Calculated properties

| Compound | Symmetry | System | Method | Remark | Result |
|---|---|---|---|---|---|
| Rb2AsBr5 | I4mm | - | r2SCAN+rVV10 | - | quadrupole coupling size (As) 57.3 MHz; highest NQR line (As) 28.7 MHz |
| In2SeS2 | I41md | conduction electrons | HSE06 + spin-orbit coupling | - | Seebeck coefficient at 600 K (doping 1e+18 per cm³) -420 μV/K; Seebeck coefficient at 600 K (doping 1e+19 per cm³) -229 μV/K; Seebeck coefficient at 600 K (doping 1e+20 per cm³) -80 μV/K |
| Sc3InAlN5 | R3m | (10-10)-plane biaxial strain: -1.5% | r2SCAN | - | lattice constant c 37.79 Å; density 5.309 g/cm³; mean distance to the nearest neighbour 2.182 Å; shortest distance from In to its first shell of neighbours 2.265 Å; longest distance from In to its first shell of neighbours 2.297 Å; strain normal to the (10-10) plane 0.925 % |
| MgCd4Hg3S8 | P3m1 | Va(Cd)^× center (site 2 of 4), 48-atom supercell | DSH | doubtful: the moment doesn't fit the electron count, so bands are partly filled on this k-mesh | calculated widest gap near the Fermi level 1.112 eV; calculated gap between filled and empty levels 0.000 eV; net spin moment of the cell 1 μB; largest spin moment on one atom 0.455 μB |
| RbSmO2 | R-3m | Zr(Sm) center | r2SCAN with HSE06 band edges | further charges may be stable | emission width at 300 K (hole capture at charge 0) 0.59 eV |
| PtCuAl6 | Pmmm | Cd(Al) center (site 1 of 3), on 1 of 24 sublattice sites | TM | doubtful: the cell isn't fully relaxed | density of states within about 0.4 eV of the Fermi level 0.373 states/eV per atom |
| EuInGe2O7 | C2 | - | r2SCAN | - | electrons per atom (filled shells, In 5p) 0.7; band centre from the valence band top (filled shells, In 5p) -3.35 eV; electrons per atom (filled shells, Ge 4s) 0.5; band centre from the valence band top (filled shells, Ge 4s) -7.12 eV; electrons per atom (filled shells, Ge 4p) 1.0; band centre from the valence band top (filled shells, Ge 4p) -3.96 eV |
| cubic AlP (110)/rhombohedral RbNdO2 (10-14) | - | - | r2SCAN+rVV10 with HSE06 band edges | 4f levels left out | valence offset (film less substrate) 1.92 eV; conduction offset (film less substrate) -0.609 eV |
| beta-Y2NCl3 | C2/m | at 600 K | r2SCAN | - | frequency below which heat is carried in 100 nm grains (50%) 63 cm-1; frequency below which heat is carried in 100 nm grains (90%) 212 cm-1 |
| BaCO3 | Pmmn | - | r2SCAN | - | elastic constant (C44) 45.1 GPa; elastic constant (C55) 4.0 GPa; elastic constant (C66) 19.7 GPa |
| NiPt3 | Pm-3m | in the unit cell of TaPt3 | LDA | - | lowest optical phonon at the zone centre (negative if imaginary) 96.69 cm⁻¹ |
| Zr4BN3 | Pm-3m | - | r2SCAN | - | bulk modulus 234 GPa |